Computed values

Task: estimate the HSE06 result for HfTiNbSn (P4mm) (+0.8% biaxial strain in the (001) plane).
Answer: electronic density of states near the Fermi level (within about 0.2 eV) 0.457 states/eV per atom, ⟨v_F⟩ 5.029 10⁵ m/s, energy relative to the unstrained structure 1.827 meV/atom and average of the two in-plane principal stresses (tension taken as positive) 1.715 GPa

Q: What does r²SCAN give for Ti₂Sn(0 0 1) surface (Pnma, no. 62) (d_slab = 8.6 Å)?
A: The electronic density of states near the Fermi level (within about 0.2 eV) is 1.265 states/eV per atom.

Q: What does rev-vdW-DF2 give for Nb5Te2 (I4/mmm)?
A: The electronic density of states near the Fermi level (within about 0.2 eV) is 0.872 states/eV per atom.

Task: estimate the r²SCAN result for Ti2Fe2In (P4/mbm) (remark: doubtful).
Answer: electronic density of states near the Fermi level (within about 0.2 eV) 0.660 states/eV per atom, spin polarization ratio near the Fermi energy -3.60 % and maximum spin magnetic moment on a single atom 2.315 Bohr magnetons

Task: estimate the BLYP result for Ru₂Nb₂C₃ (C2/m, no. 12).
Answer: electronic density of states near the Fermi level (within about 0.2 eV) 0.382 states/eV per atom

Q: What does GAM give for RuNi2Ge4 (R-3m)?
A: The electronic density of states near the Fermi level (within about 0.2 eV) is 0.534 states/eV per atom.

Task: estimate the PBEsol result for Mo₃Pt₃Co₂ (Pmm2, no. 25) (sheared by +1.5% between the [001] and [100] axes).
Answer: electronic density of states near the Fermi level (within about 0.2 eV) 0.986 states/eV per atom, spin polarization ratio near the Fermi energy -20.18 %, maximum spin magnetic moment on a single atom 1.399 Bohr magnetons, energy relative to the unstrained structure 1.101 meV/atom and shearing stress (τ) 1.685 GPa

Q: What does r²SCAN give for CaCu4In (F-43m) (-1.5% uniaxial strain along [001])?
A: The electronic density of states near the Fermi level (within about 0.2 eV) is 0.450 states/eV per atom, the energy relative to the unstrained structure is 1.151 meV/atom and the uniaxial stress (tension positive) is -1.493 GPa.